r2SCAN+rVV10 predicts that Ag7Sn [P-6m2] has a volume of the unit cell of 141.0 Å³ and a number of atoms in the cell of 8.
r²SCAN predicts that Ga2S2Te [I4_1md] has a volume of the unit cell (Z = 4) of 519.6 Å³.
SevenNet-l3i5 (machine-learned potential) predicts that Pd2ScHg [Fm-3m] has a volume of the unit cell of 286.2 Å³ and a number of atoms in the cell of 16.
r²SCAN predicts that UH8C6O6 [P-1] has a volume of the unit cell (42 atoms) of 472.5 Å³.
GGA-PBEsol predicts that KO6ScTi2 [Amm2] has a volume of the unit cell (Z = 2) of 234.0 Å³.
r²SCAN predicts that Ag2Cu5 [C2/m] has a volume of the unit cell (Z = 2) of 184.4 Å³.
r²SCAN predicts that RuSn4Sr [I4/mcm] has a volume of the unit cell of 642.7 Å³ and a number of formula units Z of 4.
r2SCAN+rVV10 predicts that GeNiSe3 [R-3] has a volume of the unit cell (hexagonal axes, 30 atoms) of 632.4 Å³.
r²SCAN gives CsMgNbO4 [F-43m] a volume of the unit cell (28 atoms) of 652.7 Å³ and a volume per atom of 23.31 Å³.
r²SCAN predicts that GdO8Rb3V2 [P-3m1] has a volume of the unit cell of 248.4 Å³, a number of formula units Z of 1 and a volume per atom of 17.74 Å³.
GGA-PBEsol gives cadmium thiogallate (CdGa2S4) a volume of the unit cell of 309.9 Å³ and a number of formula units Z of 2.
HSE06+D3 predicts that Ga3Hg3I3Se2Te [P31m] has a volume of the unit cell of 378.4 Å³ and a number of atoms in the cell of 12.
PET-OMat-S (machine-learned potential) predicts that Al5As2Bi3 [R3m] has a volume of the unit cell (hexagonal axes) of 879.0 Å³ and a number of atoms in the cell of 30.
GFN1-xTB (tight binding) predicts that Ga3PAs2 [Cm] has a volume of the unit cell of 563.2 Å³ and a number of atoms in the cell of 24.
PET-OMat-S (machine-learned potential) predicts that Ba4Zn6TlCdSn8 [I-42m] has a volume of the unit cell (Z = 2) of 1110 Å³ and a volume per atom of 27.75 Å³.
optB88-vdW predicts that BiIn2O6Sb [Pmn2_1] has a volume of the unit cell (20 atoms) of 285.6 Å³.
r2SCAN+U gives Br8Cu2KU [P-1] a volume of the unit cell (Z = 1) of 409.4 Å³.
r²SCAN gives Ge3SSe4Sn2 [R3m] (remark: doubtful: it relaxed to a cell whose proportions differ from the given one's by over 8%) a volume of the unit cell (hexagonal axes) of 750.3 Å³ and a number of atoms in the cell of 30.
AM05 predicts that Ag2Ge2ScY [P3m1] has a volume of the unit cell (6 atoms) of 116.6 Å³.
r2SCAN+rVV10 gives Ni3P5W [C2/m] a volume of the unit cell (36 atoms) of 491.0 Å³ and a volume per atom of 13.64 Å³.
r2SCAN+rVV10 predicts that tribarium tungstate (Ba3WO6) [Fm-3m] has a volume of the unit cell (Z = 4) of 685.6 Å³.
MS2 gives gamma-CuTi a volume of the unit cell (Z = 2) of 55.81 Å³ and a volume per atom of 13.95 Å³.
revPBE0 predicts that Ba2O8SrV2 [R-3m] has a volume of the unit cell (hexagonal axes) of 616.3 Å³, a number of formula units Z of 3 and a volume per atom of 15.80 Å³.
r2SCAN+rVV10 gives PtIn2O4 [P21/c] a volume of the unit cell (14 atoms) of 174.0 Å³.
GGA-PBE predicts that cubic lead titanate has a volume of the unit cell of 62.34 Å³, a number of formula units Z of 1 and a volume per atom of 12.47 Å³.
LDA gives Sr3Li2Mg2P4 [P-3m1] a volume of the unit cell (11 atoms) of 236.1 Å³.
SCAN+rVV10 gives Ca3Ag3AsSb2 [P-62m] a volume of the unit cell (9 atoms) of 209.1 Å³.
rev-vdW-DF2 gives CdHg2SeTe3Zn [Pmm2] a volume of the unit cell (8 atoms) of 265.1 Å³.
r2SCAN+rVV10 predicts that BiKPb [P6_3mc] has a volume of the unit cell of 233.4 Å³, a number of atoms in the cell of 6 and a volume per atom of 38.90 Å³.
PBE+U predicts that SrHoMn2O6 [Pmn21] has a volume of the unit cell of 231.8 Å³, a number of atoms in the cell of 20 and a volume per atom of 11.59 Å³.
vdW-DF2 gives As2GaIn [P3m1] a volume of the unit cell of 117.1 Å³ and a number of formula units Z of 1.
SevenNet-l3i5 (machine-learned potential) gives O6Pb2SnZr [Pmm2] a volume of the unit cell of 147.5 Å³, a number of atoms in the cell of 10 and a volume per atom of 14.75 Å³.